First-principles data

With r2SCAN+rVV10 shifted to the HSE06 gap, we obtain for KAtBr2 (R-3m) a computed onset above band gap of 0.67 eV, a direct absorption at 589 nm of 0.00 per μm and an efficiency of an ideal solar cell 0.5 μm thick by direct absorption of 3.9 %.

With r2SCAN+rVV10 shifted to the HSE06 gap, we obtain for Cs₂GeI₂Br₂ (I4/mmm, No. 139) a computed onset above band gap of 0.00 eV, an onset of direct absorption at 10 per μm of 2.36 eV, a direct absorption at 589 nm of 9.2 per μm and an efficiency of an ideal solar cell 0.5 μm thick by direct absorption of 27.8 %.

With r2SCAN+rVV10 shifted to the HSE06 gap, we obtain for Na3Sr2NbSe6 (C2/m) a computed onset above band gap of 0.17 eV, an onset of direct absorption at 10 per μm of 1.79 eV, a direct absorption at 589 nm of 35 per μm and an efficiency of an ideal solar cell 0.5 μm thick by direct absorption of 26.2 %.

Calculations on InCuGeS₄ (I4̄, No. 82) with r2SCAN shifted to the HSE06 gap yield a computed onset above band gap of 0.03 eV, an onset of direct absorption at 10 per μm of 3.19 eV, a direct absorption at 589 nm of 0.00 per μm and an efficiency of an ideal solar cell 0.5 μm thick by direct absorption of 13.3 %.

Calculations on NpK₂GeS₄ (P2/m, No. 10) with r2SCAN+rVV10 shifted to the HSE06 gap yield a computed onset above band gap of 0.07 eV, an onset of direct absorption at 10 per μm of 3.55 eV, a direct absorption at 589 nm of 4.1 per μm and an efficiency of an ideal solar cell 0.5 μm thick by direct absorption of 26.0 %.

With r2SCAN+U shifted to the HSE06 gap, we obtain for SrTi4O8 (C2/m) a computed onset above band gap of 0.29 eV, an onset of direct absorption at 10 per μm of 1.70 eV, a direct absorption at 589 nm of 12 per μm and an efficiency of an ideal solar cell 0.5 μm thick by direct absorption of 22.0 %.

With r2SCAN+rVV10 shifted to the HSE06 gap, we obtain for RbKCrS₃ (rubidium potassium chromium sulfide) (C2/c, No. 15) a computed onset above band gap of 0.09 eV, an onset of direct absorption at 10 per μm of 1.99 eV, a direct absorption at 589 nm of 11 per μm and an efficiency of an ideal solar cell 0.5 μm thick by direct absorption of 28.9 %.

With r2SCAN+rVV10 shifted to the HSE06 gap, we obtain for RbSbSiS₄ (P2₁/m, No. 11) a computed onset above band gap of 0.19 eV, an onset of direct absorption at 10 per μm of 3.10 eV, a direct absorption at 589 nm of 0.00 per μm and an efficiency of an ideal solar cell 0.5 μm thick by direct absorption of 7.4 %.

With r2SCAN+rVV10 shifted to the HSE06 gap, we obtain for Tl2HfSb2O6 (C2/m) a computed onset above band gap of 0.58 eV, an onset of direct absorption at 10 per μm of 3.20 eV, a direct absorption at 589 nm of 1.5 per μm and an efficiency of an ideal solar cell 0.5 μm thick by direct absorption of 14.1 %.

With r2SCAN shifted to the HSE06 gap, we obtain for Ac2AsH2I (P-3m1) a computed onset above band gap of 0.34 eV, an onset of direct absorption at 10 per μm of 2.63 eV, a direct absorption at 589 nm of 0.00 per μm and an efficiency of an ideal solar cell 0.5 μm thick by direct absorption of 11.0 %.

With r2SCAN shifted to the HSE06 gap, we obtain for CuMgAuO4 (Imma) a computed onset above band gap of 0.45 eV, an onset of direct absorption at 10 per μm of 2.43 eV, a direct absorption at 589 nm of 6.6 per μm and an efficiency of an ideal solar cell 0.5 μm thick by direct absorption of 17.3 %.

Calculations on NaNp5S8 (I-4) with r2SCAN shifted to the HSE06 gap yield a computed onset above band gap of 0.05 eV, an onset of direct absorption at 10 per μm of 2.11 eV, a direct absorption at 589 nm of 9.5 per μm and an efficiency of an ideal solar cell 0.5 μm thick by direct absorption of 23.1 %.